{"compound": "Ga₂CuNi₃Hf₂", "space_group": "P3m1", "method": "r2SCAN", "energy above hull [meV/atom]": 10, "cohesive energy [eV/atom]": 5.08, "states at Fermi level [per eV per atom]": 0.29, "unenhanced Sommerfeld coefficient [mJ/(mol K²)]": 5.52, "density [g/cm³]": 10.67, "formation energy with spin-orbit coupling [eV/atom]": -0.549}